## tetragonal ZrTiV2Pd12 [I4/mmm]
r2SCAN meta-GGA results
remark: another spin order may be lower
total magnetic moment per formula unit: 3.09 Bohr magnetons

## La3Au3Bi4 [I-43d]
r2SCAN meta-GGA results
total magnetic moment per formula unit: 0.00 Bohr magnetons

## UTc2Sn [Fm-3m]
r2SCAN meta-GGA results
total magnetic moment per formula unit: 0.00 Bohr magnetons

## LaAcBr4F2 [P-6m2]
r2SCAN+rVV10 results
total magnetic moment per formula unit: 0.00 Bohr magnetons

## rhombohedral FeCo2Ni4 [R-3m]
DFT (PBE) results
remark: another spin order may be lower
total magnetic moment per formula unit: 8.47 Bohr magnetons

## cubic MoFe4Pt [F-43m]
r2SCAN meta-GGA results
total magnetic moment per formula unit: 8.5 Bohr magnetons

## orthorhombic Na2ZnH2Te [Pnma]
r2SCAN+rVV10 results
total magnetic moment per formula unit: 0.00 Bohr magnetons

## monoclinic Na2AlNiO4 [P2/m]
r2SCAN0 results
remark: not the ground state
total magnetic moment per formula unit: 0.00 Bohr magnetons